[r2SCAN] monoclinic Hf4MnCuP2 in Pm, monoclinic: Fermi-level density of states = 0.39 per eV per atom
[r2SCAN] Nb12PtGa3 in Pmmm: Fermi-level density of states = 1.14 per eV per atom
[r2SCAN+rVV10] monoclinic Zr4CTe5 in C2/m, monoclinic: Fermi-level density of states = 0.53 per eV per atom
[r2SCAN] tetragonal Cu2Au2Sb in P4/mbm, tetragonal: Fermi-level density of states = 0.33 per eV per atom
[r2SCAN] hexagonal TiTaGeC in P-6m2, hexagonal: Fermi-level density of states = 0.54 per eV per atom
[r2SCAN] orthorhombic CePd5Ge3 in Pnma, orthorhombic: Fermi-level density of states = 0.42 per eV per atom
[r2SCAN] rhombohedral SrNi2Cu in R-3m, rhombohedral: Fermi-level density of states = 0.73 per eV per atom
[r2SCAN] cubic Ba4CuSb3O12 in Im-3m, cubic: Fermi-level density of states = 0.11 per eV per atom
[r2SCAN] tetragonal NdCu2Ge2 in I4/mmm, tetragonal: Fermi-level density of states = 0.24 per eV per atom
[r2SCAN] Ca5LaAu6 in Cmmm: Fermi-level density of states = 0.65 per eV per atom
[r2SCAN] tetragonal SmTiGe in P4/nmm, tetragonal: Fermi-level density of states = 0.61 per eV per atom
[r2SCAN] tetragonal Pt2AgAu in P4mm, tetragonal: Fermi-level density of states = 0.78 per eV per atom
[r2SCAN] monoclinic Ti2S3 in C2/c, monoclinic: Fermi-level density of states = 0.56 per eV per atom
[r2SCAN] V10Ge6C in P-31m: Fermi-level density of states = 0.69 per eV per atom
[r2SCAN] monoclinic Ba4Rh3C5 in C2/m, monoclinic: Fermi-level density of states = 0.37 per eV per atom
[r2SCAN] Ni4BP in C2/c: Fermi-level density of states = 0.49 per eV per atom
[r2SCAN] hexagonal SrRh6GeSb3 in P-6m2, hexagonal: Fermi-level density of states = 0.44 per eV per atom
[r2SCAN] monoclinic La3Ir2In3 in C2/m, monoclinic: Fermi-level density of states = 0.46 per eV per atom
[r2SCAN] tetragonal Ti2Co2Ag in P4/mbm, tetragonal: Fermi-level density of states = 0.55 per eV per atom
[r2SCAN] orthorhombic SrAl3 in Pmmn, orthorhombic: Fermi-level density of states = 0.34 per eV per atom
[r2SCAN] cubic ZrCo4Rh in F-43m, cubic: Fermi-level density of states = 0.62 per eV per atom
[r2SCAN] cubic MnRuIrSn in F-43m, cubic: Fermi-level density of states = 0.47 per eV per atom
[r2SCAN] monoclinic Fe3PdPt6 in P21/m, monoclinic: Fermi-level density of states = 0.64 per eV per atom
[r2SCAN] monoclinic CaIrZn in C2/m, monoclinic: Fermi-level density of states = 0.20 per eV per atom